* Ga2Cu5Au [#139]: optPBE-vdW unit cell volume 221.5 Å³, number of atoms in the cell 16
* InLiGe2 [#194]: r2SCAN unit cell volume 355.2 Å³, number of formula units Z 4
* YSrSi2Te6 [#146]: r2SCAN+rVV10 unit cell volume (hexagonal axes, Z = 3) 1018 Å³
* BaB3C2N [#5]: r2SCAN unit cell volume (Z = 2) 188.4 Å³
* Pd2NpGe2 [#139]: PBEsol unit cell volume 177.1 Å³, number of formula units Z 2, volume per atom 17.71 Å³
* Ag5I4Br [Immm]: r2SCAN+rVV10 unit cell volume 541.2 Å³, number of atoms in the cell 20
* Hg2Rb3KO4 [#38]: SevenNet-l3i5 (machine-learned potential) unit cell volume 507.2 Å³, number of formula units Z 2
* Cu4LaP3 [#129]: r2SCAN unit cell volume (16 atoms) 245.9 Å³
* Al2PtRh [#65]: mBEEF unit cell volume 108.1 Å³, number of formula units Z 2
* VGdO3 [#14]: PBE+U unit cell volume (Z = 4) 239.2 Å³, volume per atom 11.96 Å³
* BiPS [Pnma]: PBEsol unit cell volume 261.2 Å³, number of formula units Z 4
* NpUSbN2 [#107]: r2SCAN unit cell volume 190.5 Å³, number of formula units Z 2
* Cr5S4 [#87]: PBEsol (remark: not the ground state) unit cell volume 227.8 Å³, number of formula units Z 2, volume per atom 12.65 Å³
* TiHf2N4 [#227]: r2SCAN unit cell volume (Z = 8) 698.9 Å³
* Cr4Rb2O13 [#14]: r2SCAN unit cell volume (76 atoms) 1287 Å³, volume per atom 16.94 Å³
* B2S3 [#1]: r2SCAN unit cell volume (10 atoms) 221.3 Å³